Computed values

Mn2Fe7 in P-3m1, trigonal by r²SCAN => unit cell volume 112.6 Å³, number of formula units Z 1
AcMoO3 in R-3c, rhombohedral by r²SCAN => volume of the conventional unit cell (hexagonal axes, Z = 6) 411.6 Å³
Y2Hg9Ge4F24 in P-1, triclinic by r2SCAN+D4 => unit-cell volume 627.1 Å³, number of atoms in the cell 39
YNiIn in C2/m, monoclinic by GGA-PBEsol => unit cell volume 241.0 Å³, number of formula units Z 4
CuPS4 in P-1 by rVV10 => unit cell volume (Z = 2) 288.9 Å³
tetragonal BaC2 in I4/mmm, tetragonal by PET-OMAD-S (machine-learned potential) => volume of the conventional unit cell 133.8 Å³, number of formula units Z 2
Mn3Ge in I4mm, tetragonal by r²SCAN => unit cell volume 110.2 Å³, number of formula units Z 2
RbYIn2F6 in R3 by SevenNet-0 (machine-learned potential) => cell volume (hexagonal axes, Z = 3) 710.8 Å³
La3Te4 in I-43d, cubic by r2SCAN+rVV10 => unit-cell volume 900.8 Å³, number of atoms in the cell 28, volume per atom 32.17 Å³
Ru3Ni2 in Cmmm, orthorhombic by GGA-PBEsol => unit cell volume 122.5 Å³, number of atoms in the cell 10
Mg2SbCl in P3m1, trigonal by PET-OMat-S (machine-learned potential) => unit-cell volume (Z = 1) 111.8 Å³, volume per atom 27.95 Å³
Au3In in Pm-3m, cubic by r2SCAN+rVV10 => unit cell volume 72.83 Å³, number of atoms in the cell 4, volume per atom 18.21 Å³
IrCoZnGa in F-43m, cubic by HSE03 => cell volume (16 atoms) 204.0 Å³
Nb2CuAl3 in P63/mmc, hexagonal by PET-OMat-S (machine-learned potential) => volume of the unit cell (Z = 2) 183.7 Å³
VMo3B4 in Pm by GGA-PBEsol => unit cell volume (Z = 1) 79.07 Å³
orthorhombic PbCl2 by BEEF-vdW => conventional cell volume 349.8 Å³, number of formula units Z 4